First-principles data

r2SCAN meta-GGA run on Cu2CaGeSe4 (space group I-42m, tetragonal) finished: EFG Vzz (Ca) = 2.85 ×10²¹ V/m², η of the EFG at Ca = 0.00, size of the Ca NMR quadrupolar coupling CQ = 2.81 MHz, highest-frequency Ca NQR line = 0.603 MHz, EFG Vzz (Cu) = 1.76 ×10²¹ V/m², η of the EFG at Cu = 0.00
r2SCAN+rVV10 run on TlIrBr6 (space group C2/m) finished: EFG Vzz (Tl) = -12.0 ×10²¹ V/m², η of the EFG at Tl = 0.51
r2SCAN meta-GGA run on Ag4Cu2Sr3 (space group C2/m, monoclinic) finished: EFG Vzz (Cu) = 4.11 ×10²¹ V/m², η of the EFG at Cu = 0.03, size of the Cu NMR quadrupolar coupling CQ = 21.9 MHz, highest-frequency Cu NQR line = 10.9 MHz
r2SCAN meta-GGA run on InZn2Ir2RhY3 (space group Amm2, orthorhombic) finished: EFG Vzz (Rh) = -2.50 ×10²¹ V/m², EFG Vzz (Zn) = -1.77 ×10²¹ V/m², η of the EFG at Zn = 0.31, size of the Zn NMR quadrupolar coupling CQ = 5.23 MHz, highest-frequency Zn NQR line = 1.54 MHz
r2SCAN+U run on Fe4Sm2Ba2O11 (space group Cmmm, orthorhombic) finished: EFG Vzz (Ba) = 7.56 ×10²¹ V/m², η of the EFG at Ba = 0.82, size of the Ba NMR quadrupolar coupling CQ = 43.2 MHz, highest-frequency Ba NQR line = 23.9 MHz
r2SCAN meta-GGA run on SnGaCuNiLa (space group P4/nmm, tetragonal) finished: EFG Vzz (Ga) = 0.81 ×10²¹ V/m², η of the EFG at Ga = 0.00, size of the Ga NMR quadrupolar coupling CQ = 3.33 MHz, highest-frequency Ga NQR line = 1.67 MHz, EFG Vzz (Sn) = 2.88 ×10²¹ V/m², η of the EFG at Sn = 0.00
r2SCAN+rVV10 run on C17H15NO3 (space group P-1, triclinic) finished: EFG Vzz (N) = -9.90 ×10²¹ V/m², η of the EFG at N = 0.23, size of the N NMR quadrupolar coupling CQ = 4.89 MHz, highest-frequency N NQR line = 3.95 MHz
r2SCAN meta-GGA run on Sn2Ru2YLa (space group Cm, monoclinic) finished: EFG Vzz (La) = 16.9 ×10²¹ V/m², η of the EFG at La = 0.49, size of the La NMR quadrupolar coupling CQ = 84.2 MHz, highest-frequency La NQR line = 17.6 MHz, EFG Vzz (Y) = -4.98 ×10²¹ V/m², η of the EFG at Y = 0.59
r2SCAN meta-GGA run on AlTc2 (space group I4/mmm, tetragonal) finished: EFG Vzz (Tc) = 0.61 ×10²¹ V/m², η of the EFG at Tc = 0.00, size of the Tc NMR quadrupolar coupling CQ = 1.91 MHz, highest-frequency Tc NQR line = 0.319 MHz, EFG Vzz (Al) = -0.57 ×10²¹ V/m², η of the EFG at Al = 0.00
r2SCAN+rVV10 run on HgCdSe2 (space group Pmn21) finished: EFG Vzz (Cd) = 0.42 ×10²¹ V/m², η of the EFG at Cd = 0.57
r2SCAN+U run on Na3FeSiO7C (space group P2_1/m, monoclinic) finished: EFG Vzz (Fe) = -3.78 ×10²¹ V/m², η of the EFG at Fe = 0.84, EFG Vzz (Si) = 0.71 ×10²¹ V/m², η of the EFG at Si = 0.17, EFG Vzz (C) = 2.98 ×10²¹ V/m², η of the EFG at C = 0.04
r2SCAN meta-GGA run on Mo2CeSi2C (space group P4/mmm, tetragonal) finished: EFG Vzz (Mo) = 15.5 ×10²¹ V/m², η of the EFG at Mo = 0.70, size of the Mo NMR quadrupolar coupling CQ = 8.26 MHz, highest-frequency Mo NQR line = 2.30 MHz, EFG Vzz (Si) = 1.45 ×10²¹ V/m², η of the EFG at Si = 0.00
r2SCAN meta-GGA run on Sn2Sc6C (space group Fm-3m, cubic) finished: EFG Vzz (Sc) = -7.02 ×10²¹ V/m², η of the EFG at Sc = 0.00, size of the Sc NMR quadrupolar coupling CQ = 37.4 MHz, highest-frequency Sc NQR line = 8.00 MHz, EFG Vzz (Sn) = 0.00 ×10²¹ V/m², EFG Vzz (C) = 0.00 ×10²¹ V/m²
r2SCAN+rVV10 run on CdHg2Cs3Cl9 (space group P-3m1, trigonal) finished: EFG Vzz (Cd) = 0.191 ×10²¹ V/m², η of the EFG at Cd = 0.00
r2SCAN meta-GGA run on ReHoB4 (space group Pbam, orthorhombic) finished: EFG Vzz (Re) = 9.18 ×10²¹ V/m², η of the EFG at Re = 0.44, size of the Re NMR quadrupolar coupling CQ = 431 MHz, highest-frequency Re NQR line = 125 MHz
r2SCAN+rVV10 run on BiSnY4N (space group Cmcm, orthorhombic) finished: EFG Vzz (Sn) = -4.20 ×10²¹ V/m², η of the EFG at Sn = 0.06, EFG Vzz (Bi) = -8.46 ×10²¹ V/m², η of the EFG at Bi = 0.13, size of the Bi NMR quadrupolar coupling CQ = 86.3 MHz, highest-frequency Bi NQR line = 14.4 MHz
r2SCAN meta-GGA run on Ni4Ca2GeP3 (space group P-4m2, tetragonal) finished: EFG Vzz (Ca) = 0.96 ×10²¹ V/m², η of the EFG at Ca = 0.80, size of the Ca NMR quadrupolar coupling CQ = 0.950 MHz, highest-frequency Ca NQR line = 0.190 MHz, EFG Vzz (Ge) = -14.3 ×10²¹ V/m², η of the EFG at Ge = 0.00
r2SCAN+U run on NpKRbBr6 (space group P-31c, trigonal) finished: EFG Vzz (Rb) = 0.91 ×10²¹ V/m², η of the EFG at Rb = 0.00, size of the Rb NMR quadrupolar coupling CQ = 2.95 MHz, highest-frequency Rb NQR line = 1.47 MHz, EFG Vzz (K) = 0.72 ×10²¹ V/m², η of the EFG at K = 0.00
r2SCAN+rVV10 run on Ba3Y3MgSe8 (space group R-3m) finished: EFG Vzz (Mg) = 0.09 ×10²¹ V/m², η of the EFG at Mg = 0.00, size of the Mg NMR quadrupolar coupling CQ = 0.455 MHz, highest-frequency Mg NQR line = 0.136 MHz
r2SCAN meta-GGA run on Y2Ag2Se3S (space group Cm) finished: EFG Vzz (Ag) = 5.87 ×10²¹ V/m², η of the EFG at Ag = 0.06, EFG Vzz (S) = 4.53 ×10²¹ V/m², η of the EFG at S = 0.44, size of the S NMR quadrupolar coupling CQ = 7.61 MHz, highest-frequency S NQR line = 3.93 MHz
r2SCAN meta-GGA run on Sn2Ga2In5 (space group C2/m, monoclinic) finished: EFG Vzz (Ga) = 3.45 ×10²¹ V/m², η of the EFG at Ga = 0.11, size of the Ga NMR quadrupolar coupling CQ = 14.3 MHz, highest-frequency Ga NQR line = 7.15 MHz, EFG Vzz (Sn) = 3.57 ×10²¹ V/m², η of the EFG at Sn = 0.24
r2SCAN+U+rVV10 run on MnOF3 (space group C2/c, monoclinic) finished: EFG Vzz (O) = 14.4 ×10²¹ V/m², η of the EFG at O = 0.04, size of the O NMR quadrupolar coupling CQ = 8.90 MHz, highest-frequency O NQR line = 2.67 MHz
r2SCAN meta-GGA run on CrPdPt4 (space group Pmmm) finished: EFG Vzz (Cr) = -0.58 ×10²¹ V/m², size of the Cr NMR quadrupolar coupling CQ = 2.10 MHz, highest-frequency Cr NQR line = 1.13 MHz, EFG Vzz (Pd) = -1.98 ×10²¹ V/m², η of the EFG at Pd = 0.79
r2SCAN meta-GGA run on SnAl5Sr3Ba2 (space group P-6m2, hexagonal) finished: EFG Vzz (Ba) = 0.08 ×10²¹ V/m², η of the EFG at Ba = 0.00, size of the Ba NMR quadrupolar coupling CQ = 0.443 MHz, highest-frequency Ba NQR line = 0.221 MHz, EFG Vzz (Sn) = -2.33 ×10²¹ V/m², η of the EFG at Sn = 0.00
r2SCAN meta-GGA run on Cr5MnRh6 (space group Cmmm) finished: EFG Vzz (Mn) = -0.88 ×10²¹ V/m², η of the EFG at Mn = 0.17, size of the Mn NMR quadrupolar coupling CQ = 7.03 MHz, highest-frequency Mn NQR line = 2.10 MHz
r2SCAN meta-GGA run on Ba5ZnIn2 (space group Pbam) finished: EFG Vzz (Zn) = 5.68 ×10²¹ V/m², η of the EFG at Zn = 0.89, size of the Zn NMR quadrupolar coupling CQ = 16.8 MHz, highest-frequency Zn NQR line = 4.52 MHz, EFG Vzz (In) = -7.42 ×10²¹ V/m², η of the EFG at In = 0.89
r2SCAN meta-GGA run on Ni6Ca3Sb4As2 (space group Immm, orthorhombic) finished: EFG Vzz (Sb) = 22.2 ×10²¹ V/m², η of the EFG at Sb = 0.12, size of the Sb NMR quadrupolar coupling CQ = 291 MHz, highest-frequency Sb NQR line = 87.0 MHz, EFG Vzz (As) = 12.2 ×10²¹ V/m², η of the EFG at As = 0.36
r2SCAN+U run on coffinite (USiO4) finished: EFG Vzz (Si) = -1.79 ×10²¹ V/m², η of the EFG at Si = 0.02, EFG Vzz (O) = 5.08 ×10²¹ V/m², η of the EFG at O = 0.28, size of the O NMR quadrupolar coupling CQ = 3.14 MHz, highest-frequency O NQR line = 0.928 MHz
r2SCAN meta-GGA run on Cr4Mo5V (space group P4/mmm, tetragonal) finished: EFG Vzz (V) = 0.88 ×10²¹ V/m², η of the EFG at V = 0.00, size of the V NMR quadrupolar coupling CQ = 1.10 MHz, highest-frequency V NQR line = 0.236 MHz
r2SCAN meta-GGA run on NiLa3 (space group Cmcm, orthorhombic) finished: EFG Vzz (Ni) = 5.75 ×10²¹ V/m², size of the Ni NMR quadrupolar coupling CQ = 22.5 MHz, highest-frequency Ni NQR line = 11.3 MHz
r2SCAN meta-GGA run on Sr3B2S6 (space group C2/c, monoclinic) finished: EFG Vzz (B) = 2.57 ×10²¹ V/m², η of the EFG at B = 0.05, size of the B NMR quadrupolar coupling CQ = 2.53 MHz, highest-frequency B NQR line = 1.26 MHz
r2SCAN meta-GGA run on Co4Ga3Al (space group P4/mmm) finished: EFG Vzz (Al) = 0.57 ×10²¹ V/m², η of the EFG at Al = 0.00, size of the Al NMR quadrupolar coupling CQ = 2.03 MHz, highest-frequency Al NQR line = 0.608 MHz